Calculations on Ba3(CO3)Cl4 (Pnma) with r²SCAN yield a conventional cell volume (44 atoms) of 1003 Å³.

With r2SCAN+SOC, we obtain for Ca6PtAg (Amm2) a conventional cell volume (Z = 2) of 518.0 Å³.

Calculations on InAuTe$_2$ (Pccm) with HSE06+D3 yield a conventional cell volume of 268.4 Å³ and a number of atoms in the cell of 8.

With r2SCAN+U+rVV10, we obtain for Sn$_3$MnBr$_6$Cl$_2$ (C2/m) a conventional cell volume of 751.9 Å³ and a number of formula units Z of 2.

Calculations on Sc$_4$HgSb$_4$S (R3m) with GGA-PBEsol yield a conventional cell volume (hexagonal axes) of 981.8 Å³ and a number of atoms in the cell of 30.

Calculations on CaGe$_2$P$_2$ (R-3m) with r²SCAN yield a conventional cell volume (hexagonal axes) of 310.5 Å³ and a number of formula units Z of 3.

With GGA-PBEsol, we obtain for monoclinic Cu2GeS3 (Cc) (remark: doubtful: it relaxed to a cell whose proportions differ from the given one's by over 8%) a conventional cell volume (Z = 4) of 430.6 Å³.

Calculations on Ni$_2$HoCaAs$_2$ (P6$_3$/mmc) with r²SCAN yield a conventional cell volume of 222.5 Å³, a number of atoms in the cell of 12 and a volume per atom of 18.54 Å³.

Calculations on CoNiSi2 (P21) with r²SCAN yield a conventional cell volume (8 atoms) of 86.07 Å³ and a volume per atom of 10.76 Å³.

With HSE, we obtain for CuYTe$_2$ (P3m1) a conventional cell volume of 114.1 Å³ and a number of formula units Z of 1.

Calculations on anatase TiO$_2$ with PET-OMat-S+D3(BJ) (machine-learned potential) yield a conventional cell volume (12 atoms) of 137.9 Å³.

Calculations on CuAu-I ordered In$_{0.5}$Ga$_{0.5}$As with GGA-PBE yield a conventional cell volume of 106.5 Å³ and a number of atoms in the cell of 4.